Computed values

Au3SiF7 [Cm] by PBEsol → density 6.280 g/cm³, mean distance to the nearest neighbour 1.858 Å, lattice constant a 11.22 Å, lattice constant b 6.072 Å, lattice constant c 7.901 Å, β of the conventional cell 132.4 °